Within r2SCAN+D3(BJ), HfZr$_3$S$_3$Se$_5$ (Cm) is found to have a conventional cell volume of 587.2 Å³ and a number of atoms in the cell of 24.
Within rev-vdW-DF2, Sb$_3$Al$_2$GaP$_2$As$_4$ (Cm) is found to have a conventional cell volume (Z = 2) of 584.3 Å³.
NbMnNi2 (I4/mmm) was studied in r2SCAN, where its conventional cell volume (Z = 2) equals 102.1 Å³.
Within r2SCAN, Gd$_2$Re$_3$Os (P6$_3$/mmc) is found to have a conventional cell volume of 223.0 Å³ and a number of atoms in the cell of 12.
MnPS$_3$ (C2/m) was studied in optB88-vdW, where its conventional cell volume (20 atoms) equals 410.2 Å³.
Within r2SCAN, Ba2PdSe (R-3m) is found to have a conventional cell volume (hexagonal axes) of 428.1 Å³ and a number of formula units Z of 3.
L12 Fe$_3$Ge was studied in PBEsol, where its conventional cell volume (4 atoms) equals 46.55 Å³.
K$_3$Fe$_4$Cl$_{12}$ (P1) was studied in r2SCAN+U+rVV10, where its conventional cell volume (Z = 1) equals 480.3 Å³.
Sc6Co2Ni3Pt (I4mm) was studied in PBEsol, where its conventional cell volume equals 369.4 Å³ and its number of atoms in the cell equals 24.
Within r2SCAN, LaAlTeO$_6$ (P$\bar{6}$c2) is found to have a conventional cell volume (Z = 2) of 232.9 Å³.
Within PET-OMAD-S (machine-learned potential), infinite-layer SrCuO2 (P4/mmm) is found to have a conventional cell volume (4 atoms) of 51.73 Å³ and a volume per atom of 12.93 Å³.
R8 Ge was studied in AM05, where its conventional cell volume (hexagonal axes) equals 506.1 Å³, its number of atoms in the cell equals 24 and its volume per atom equals 21.09 Å³.
Within PBEsol, Co2PdSn4 (R-3m) is found to have a conventional cell volume (hexagonal axes) of 388.3 Å³ and a number of atoms in the cell of 21.
Within PBEsol, In$_4$NPAs$_2$ (I$\bar{4}$) is found to have a conventional cell volume of 378.6 Å³, a number of atoms in the cell of 16 and a volume per atom of 23.66 Å³.
Li$_3$Fe$_2$O$_5$ (C2/m) was studied in r2SCAN+U, where its conventional cell volume (Z = 2) equals 173.0 Å³ and its volume per atom equals 8.650 Å³.
C$_4$H$_6$N$_6$S$_3$ (C2/c) was studied in SevenNet-0+D3(BJ) (machine-learned potential), where its conventional cell volume equals 833.2 Å³, its number of formula units Z equals 4 and its volume per atom equals 10.96 Å³.
Y$_7$Al$_2$Te$_2$ (Imm2) was studied in r2SCAN, where its conventional cell volume equals 631.4 Å³, its number of formula units Z equals 2 and its volume per atom equals 28.70 Å³.
GaB4N4P (R3m) was studied in LDA, where its conventional cell volume (hexagonal axes, 30 atoms) equals 237.2 Å³.
CdRh$_2$Al (Fm$\bar{3}$m) was studied in HSE06, where its conventional cell volume equals 235.2 Å³ and its number of formula units Z equals 4.
Co$_3$NiSi$_2$ (P$\bar{4}$m2) was studied in r2SCAN+rVV10, where its conventional cell volume equals 70.82 Å³ and its number of formula units Z equals 1.
Within r2SCAN, YSi$_3$ (I4/mmm) is found to have a conventional cell volume of 565.1 Å³, a number of formula units Z of 8 and a volume per atom of 17.66 Å³.
Within r2SCAN, 4H-BaRuO3 (P63/mmc) is found to have a conventional cell volume of 273.0 Å³, a number of atoms in the cell of 20 and a volume per atom of 13.65 Å³.
In4AsBi3 (P-43m) was studied in HSE06, where its conventional cell volume (8 atoms) equals 285.5 Å³.
BaIrZnIn (R3m) was studied in PBEsol, where its conventional cell volume (hexagonal axes, Z = 3) equals 302.9 Å³.
Within SevenNet-l3i5 (machine-learned potential), HfTiNbVO8 (Cm) is found to have a conventional cell volume (Z = 2) of 311.4 Å³.
Within r2SCAN, TaW$_4$Ru$_3$ (P4/mmm) is found to have a conventional cell volume (8 atoms) of 123.0 Å³.
Within HSE06, Cs$_2$SO$_3$ (P$\bar{3}$m1) is found to have a conventional cell volume (Z = 2) of 288.0 Å³.
Hf2BeB3 (P63/mmc) was studied in r2SCAN, where its conventional cell volume (Z = 2) equals 126.0 Å³.
BaSc$_4$Ga$_5$ (P4/mmm) was studied in PET-OMAD-S (machine-learned potential), where its conventional cell volume equals 202.7 Å³ and its number of atoms in the cell equals 10.
Within PET-OMat-S (machine-learned potential), Na$_2$K$_2$ZnBi$_2$ (R$\bar{3}$m) is found to have a conventional cell volume (hexagonal axes, Z = 3) of 871.7 Å³ and a volume per atom of 41.51 Å³.
Ba$_2$SrMg$_2$As$_4$ (C2/m) was studied in HSE06, where its conventional cell volume (18 atoms) equals 511.7 Å³ and its volume per atom equals 28.43 Å³.
Within RPBE, wurtzite CuCl (P6$_3$mc) is found to have a conventional cell volume (4 atoms) of 87.80 Å³.